DFT results

PaS2I [Pmmn, no. 59] was studied in r2SCAN+rVV10, where its root-mean-square displacement of protactinium atoms along a at 298 K equals 0.078 Å, its √⟨u_b²⟩ of Pa at 298 K equals 0.082 Å, its √⟨u_c²⟩ of Pa at 298 K equals 0.099 Å, its root-mean-square displacement of sulfur atoms along a at 298 K equals 0.091 Å, its √⟨u_b²⟩ of S at 298 K equals 0.091 Å and its √⟨u_c²⟩ of S at 298 K equals 0.108 Å. NaAg2AcCl6 [R3] was studied in hybrid DFT (HSE06), where its calculated lowest direct bandgap equals 3.96 eV, its calculated Eg^SOC equals 3.93 eV and its calculated lowest direct energy gap with spin–orbit effects equals 3.93 eV. Within DFT (r2SCAN), cubic TiBaO3 [Pm-3m, no. 221] (at 4 GPa) is found to have an a-axis length of 3.969 Å, a mass per unit volume of 6.191 g/cm^3, an avg. NN distance rNN of 2.149 Å, a minimum first-shell distance around O of 1.985 Å, a longest O–X distance (X = first-shell neighbor) of 1.985 Å and a (V − V0)/V0 of -2.093 %. In the lab, TiBaO3 (cubic perovskite, Pm-3m) at ambient pressure shows a = 4.01 Å (just above 120 C) and a density of 6 g/cm³. Ga3ZnRh4Sr2 [P-4m2, no. 115] was studied in DFT (r2SCAN), where its volume equals 19 A^3/atom. Rh5Sc2SiB2 [P4/mbm, no. 127] was studied in DFT (r2SCAN), where its energy of the highest-frequency phonon mode equals 80 meV. VFeTlSe3 [P2_1/m, no. 11] was studied in DFT (r2SCAN), where its distance to the convex hull equals 0.0 meV/atom, its cohesive energy Ec equals 3.86 eV per atom, its mass per unit volume equals 6.45 g/cm^3 and its formation energy per atom including spin-orbit coupling equals -0.666 eV per atom. Within DFT (r2SCAN), NiThSi [I4_1md, no. 109] is found to have a volume of 19 A^3/atom. Within EAM (force field), TaMo8 [I4/mmm] (at 3 GPa) is found to have a volume of 16 A^3/atom. Within r2SCAN shifted to the HSE06 gap + SOC, BiLa3K4O8 [R-3m, no. 166] is found to have a RI (long-wavelength limit) of 1.98, an ε_inf of 3.91, a RI at 589 nm of 2.04, a static electronic birefringence of 0.133, a birefringence (λ = 589 nm) of 0.149 and an Abbe number Vd of 20. Within DFT (r2SCAN), MoGe [P213] is found to have an elastic stiffness constant C11 of 361 GPa, an elastic stiffness constant C12 of 121 GPa and an elastic stiffness constant C44 of 112 GPa. Ag2VAs2 [R-3m, no. 166] was studied in r2SCAN+rVV10, where its mass per unit volume equals 7.75 g/cm^3, its formation energy with respect to competing phases equals 207 meV/atom, its cohesive energy Ec equals 3.55 eV per atom and its DOS at EF equals 0.18 per eV per atom. Within r2SCAN + SOC, holes in Sr2C3 [Fdd2] (remark: The undoped crystal's own electrons and holes change the coefficient by 10 μV/K or more up to 10¹⁸ per cm³ at 900 K, and the second set's often at heavier doping and lower temperature too. Those values hang on the gap, and on giving electrons and holes the same relaxation time. r2SCAN usually makes a gap too narrow. HSE06 gives these bands a gap of 1.70 eV) is found to have a maximum S²σ/τ at 300 K of 9.3 ×10¹⁰ W/(m K² s), a maximum S²σ/τ at 600 K of 22 ×10¹⁰ W/(m K² s) and a maximum S²σ/τ at 900 K of 31 ×10¹⁰ W/(m K² s). Cu4MgCo5O10 [Pm] was studied in r2SCAN+U, where its maximum local moment m_max equals 2.32 Bohr magnetons, its μ_0M_s equals 0.00 T and its energy advantage of parallel spin alignment over the best alternative arrangement equals -123 meV per magnetic atom. Ir2Si [P-62m, no. 189] was studied in DFT (PBEsol), where its volume equals 14 A^3/atom. Within hybrid DFT (HSE06), the point defect O_As in Ca3Ge2As4 [P2_1/c, no. 14] (Wyck. 4e, frac. coords [0.0, 0.56, 0.75]) is found to have a (-1/+1) CTL above the VBM of 0.66 eV and a (-1/+1) CTL below the CBM of 0.56 eV. Within DFT (r2SCAN), Ba5InGe2 [I4/mcm] is found to have a closest Ge–Ge contact distance of 2.64 Å, a Ba–Ge nearest-neighbor distance of 3.45 Å and a Ba–In nearest-neighbor distance of 3.79 Å. CoCaF5 [C2/c, no. 15] was studied in r2SCAN+U, where its formation energy from the elements equals -3.1 eV per atom. Within r2SCAN+rVV10 shifted to the HSE06 gap, CrRbP2Se4S3 [C2, no. 5] is found to have a RI (long-wavelength limit) of 2.44, an ε_inf of 5.96, a RI at 589 nm of 2.66, a static electronic birefringence of 0.179, a birefringence (λ = 589 nm) of 0.266 and a direct-transition absorption onset at α = 1 × 10⁴ cm⁻¹ of 2.65 eV. Cd4La3LuPd8 [R-3m] was studied in DFT (PBEsol), where its volume equals 21 A^3/atom. PaMnCa2O6 [P2_1/c, no. 14] was studied in r2SCAN+U, where its volume equals 13 A^3/atom. Within PBEsol+DMFT, BiNi4P3Te4 [P3m1, no. 156] is found to have a largest long-lived d-shell local moment in the paramagnetic state of 0.062 Bohr magnetons, a largest instantaneous d-shell magnetic moment of 1.006 Bohr magnetons and a m*/m_band of 1.090. hexagonal TaSi2 was studied in DFT (r2SCAN), where its total DOS at the Fermi energy calculated with SOC equals 0.31 per eV per atom and its cohesive energy Ec including the spin-orbit interaction equals 6.06 eV per atom. Within r2SCAN+rVV10, Mo5Si3(110) on a ScAl3(110) substrate is found to have an interfacial work of separation of 3.05 J/m^2, a d_min (film–substrate) of 2.45 Å and a work function difference (Mo5Si3 minus ScAl3) of 0.619 eV. Within DFT (r2SCAN), Gd2TeO6 [P2_12_12_1, no. 19] is found to have an elastic stiffness constant C44 of 56.6 GPa, an elastic stiffness constant C55 of 62.4 GPa and an elastic stiffness constant C66 of 71.8 GPa.